Calculated properties

InB<sub>3</sub>N<sub>4</sub> [No. 215] by GFN1-xTB (tight binding) → unit-cell volume (Z = 1) 65.61 Å³
SiSe<sub>2</sub> [No. 194] by PBE+D3(BJ) → unit cell volume 118.4 Å³, number of formula units Z 2
La<sub>2</sub>CoMnO<sub>6</sub> [No. 14] by DFT (PBEsol) → volume of the conventional unit cell (Z = 2) 226.5 Å³
KVN<sub>2</sub> [No. 146] by r2SCAN meta-GGA → unit cell volume (hexagonal axes, 36 atoms) 629.3 Å³
Ca2TaSnO6 [P4/mmm] by r2SCAN meta-GGA → volume of the conventional unit cell 130.3 Å³, number of atoms in the cell 10
CoCuGaAs [No. 31] by r2SCAN meta-GGA → cell volume (Z = 2) 110.2 Å³, volume per atom 13.78 Å³
MgCdGe2As4 [I-4] by r2SCAN meta-GGA → cell volume 399.0 Å³, number of formula units Z 2, volume per atom 24.94 Å³
MnFe<sub>2</sub>Ni<sub>2</sub> [No. 166] by MEAM (force field) → conventional cell volume (hexagonal axes) 173.5 Å³, number of formula units Z 3
HfVS<sub>2</sub>Te<sub>2</sub> [No. 187] by rVV10 → volume of the unit cell (6 atoms) 146.1 Å³, volume per atom 24.35 Å³
AsCl<sub>2</sub>F [No. 62] by HSE06+D3 → unit-cell volume 392.8 Å³, number of formula units Z 4
FeCoF<sub>4</sub> [No. 65] by DFT (PBE) → volume of the conventional unit cell (Z = 2) 147.3 Å³
SrZnS<sub>2</sub> [No. 31] by r2SCAN meta-GGA → unit-cell volume 1889 Å³, number of atoms in the cell 80
Mg<sub>3</sub>ZnGe<sub>8</sub>O<sub>20</sub> [No. 6] by r2SCAN meta-GGA → volume of the conventional unit cell (32 atoms) 322.8 Å³
Zr<sub>8</sub>Pd<sub>3</sub>Ag [No. 123] by r2SCAN meta-GGA → unit-cell volume (Z = 1) 244.2 Å³
InSiCN [No. 156] by PBE0 → cell volume V 50.01 Å³, number of atoms in the cell 4
K<sub>2</sub>BiPuO<sub>6</sub> [No. 225] by r2SCAN+U → conventional cell volume 636.4 Å³, number of atoms in the cell 40, volume per atom 15.91 Å³
Fr2KGaCl6 [Fm-3m] by r2SCAN+rVV10 → volume of the unit cell 1210 Å³, number of formula units Z 4, volume per atom 30.26 Å³
ErNiO<sub>2</sub> [No. 166] by DFT (PBEsol) (remark: not the ground state) → unit-cell volume (hexagonal axes) 174.8 Å³, number of formula units Z 3
Hg3B2F7 [R-3m] by r2SCAN+rVV10 → cell volume (hexagonal axes, 36 atoms) 556.2 Å³
rock-salt VN [Fm-3m] by DFT-LDA → unit-cell volume 66.73 Å³, number of atoms in the cell 8
Fe<sub>2</sub>Ge<sub>3</sub> [No. 116] by r2SCANh → unit cell volume (20 atoms) 288.2 Å³
VCu3 [P63/mmc] by DFT (PBEsol) → unit cell volume (Z = 2) 96.91 Å³, volume per atom 12.11 Å³
LiCoTaSe<sub>4</sub> [No. 160] by r2SCAN meta-GGA → volume of the unit cell (hexagonal axes) 400.3 Å³, number of atoms in the cell 21
Sc<sub>3</sub>Zn<sub>4</sub>Si<sub>2</sub> [No. 189] by DFT (PBEsol) → cell volume (Z = 1) 144.4 Å³
InSbTe<sub>2</sub> [No. 12] by MS-PBEl → unit cell volume 606.6 Å³, number of atoms in the cell 16, volume per atom 37.91 Å³
PbBr2 [Pca21] by HSE06+D3 → unit cell volume 383.8 Å³, number of atoms in the cell 12, volume per atom 31.98 Å³
Cu<sub>3</sub>Mg<sub>2</sub>In<sub>3</sub>Si<sub>4</sub>S<sub>16</sub> [No. 81] by r2SCAN meta-GGA → cell volume (28 atoms) 621.0 Å³
KMg<sub>2</sub>AlTe<sub>4</sub> [No. 152] by HSEsol → unit cell volume 814.3 Å³, number of atoms in the cell 24, volume per atom 33.93 Å³
YbB<sub>2</sub>C [No. 135] by r2SCAN meta-GGA → cell volume 335.0 Å³, number of formula units Z 8, volume per atom 10.47 Å³
K2VI3F [Immm] by r2SCAN meta-GGA → volume of the conventional unit cell (14 atoms) 448.8 Å³
HgTe [No. 216] by MACE-MPA-0 (machine-learned potential) → unit cell volume (Z = 4) 296.5 Å³
CaNF [No. 129] by r2SCAN meta-GGA → cell volume (12 atoms) 154.1 Å³